Calculated properties

Crystal	Symmetry	Theory	Remark	Total spin moment per formula unit [μB]
Mn2TeO4	P21/c	r2SCAN	-	0.00
Y2Mn2AsPO2	P4mm	r2SCAN	-	0.00
CoSb2O3Br2	P-1	r2SCAN+U+rVV10	-	0.00
RhBi2	P21/c	r2SCAN	-	0.00
Mg2ZnWO6	R3	HSE06	-	0.00
Rh3In2S2	R-3m	r2SCAN	-	0.00
CsWO3(OH)	P21/c	PBEsol	-	0.00
LiBaMnH6	P-6m2	r2SCAN	-	3.00
HgMnSSe	Cm	HSE06	not the ground state	5.0
Li5Ti8O16	P1	r2SCAN+rVV10	-	0.00
SiH3I	Cmc21	r2SCAN+rVV10	-	0.00
MnCo2	Fd-3m	OFR2	-	7.07